Computed values

With r2SCAN shifted to the HSE06 gap, we obtain for the sodium platinum sulfide Na$_{2}$PtS$_{2}$ (#36) a theoretical onset energy in excess of the band gap E$_{g}$ of 0.67 eV, a photon energy hν at the 10 per micron onset of direct absorption of 3.12 eV, an α$_{dir}$(589 nm) of 0.00 per μm and a limiting efficiency of a 0.5-micrometre-thick solar cell based on the direct absorption spectrum of 4.4 %. Calculations on Sc$_{6}$Pd$_{5}$Cu intermetallic (#71) with DFT-r2SCAN yield a nearest-neighbour Sc–Cu distance of 2.83 angstrom and a nearest-neighbour Sc–Pd distance of 2.83 angstrom. With DFT-r2SCAN, we obtain for ZrMnNi$_{4}$ intermetallic (#216) a heat of formation of -0.40 eV atom⁻¹. With DFT-r2SCAN, we obtain for NiBi$_{2}$ intermetallic (#12) a bulk resistivity at room temperature of 35.0 μΩ cm. Calculations on a Te-on-Sb substitution (TeSb) in wurtzite AlSb (#186) with r2SCAN+rVV10 with HSE06 band edges yield a trap level E$_{t}$ − E$_{v}$ (+1/−1) of 1.50 eV and a trap depth E$_{c}$ − E$_{t}$ (+1/−1) of 0.14 eV. With DFT-r2SCAN, we obtain for Pr$_{5}$GeSi$_{2}$ (#140) a C$_{11}$ of 119 GPa, a C$_{12}$ of 40.3 GPa, a C$_{13}$ of 37.7 GPa, a C$_{33}$ of 69.6 GPa, a C$_{44}$ of 31.0 GPa and a C$_{66}$ of 34.6 GPa. With r2SCAN+rVV10, we obtain for In$_{2}$SiS$_{3}$ (#2) a ratio of bulk modulus to shear modulus of 1.82, a longitudinal sound velocity of 2.84 km/s, a transverse sound velocity of 1.60 km/s, a mean acoustic wave velocity of 1.78 km/s, a Debye temperature (Θ$_{D}$) of 181 K and a minimum lattice thermal conductivity κ$_{min}$ of 0.39 W/(m·K). With DFT-r2SCAN, we obtain for elpasolite Cs2NaLaF6 a heat of formation of -3.54 eV atom⁻¹.